crystal	symmetry	case	method	remark	result
AuCu3-type YPd3	-	neutral Y vacancy, Pd-rich case, periodic cell with 32 atoms	MS1	doubtful: it includes the strain energy of another functional's geometry	formation energy 2.31 eV
(NO)(PF6)	R3	-	BSE on r2SCAN	-	linear dichroism in N K-edge XAS 25.88 Mb; BSE core-exciton binding energy of the first N K-edge peak 9.3 eV
CrVSe4	P2/m	-	r2SCAN+rVV10	-	Cr 3d orbital occupancy per atom 4.9; chromium 3d band centre (filled states only, Fermi level at zero) -2.16 eV; V 3d orbital occupancy per atom 3.7; vanadium 3d band centre (filled states only, Fermi level at zero) -2.34 eV; Se 4p orbital occupancy per atom 4.4; selenium 4p band centre (filled states only, Fermi level at zero) -2.91 eV
monoclinic Ga2O3	-	Fe-C pair (Fe(Ga)–C(O))	r2SCAN	the host may rearrange around C_O–Fe_Ga(+6); C_O–Fe_Ga(+6) may not be converged; the host may rearrange around C_O–Fe_Ga(+5); C_O–Fe_Ga(+5) may not be converged	transition level ε(6+/5+) measured from the VBM 0.92 eV
TiIr5	Cmmm	-	r2SCAN	-	density of states within about 0.4 eV of the Fermi energy 0.775 states/eV per atom
ZrTi2Co3	P4/mmm	-	r2SCAN	-	ε2^inter(3 eV) 24; ε2^inter(5 eV) 9.6
Sr2Ca2Mn3TiO12	Pm	-	r2SCAN+U	-	electron band mass 0.56 m0
BaLaCo4P4	P4/mmm	-	r2SCAN	-	mean Co spin magnetic moment including the spin polarization it induces 0.74 μB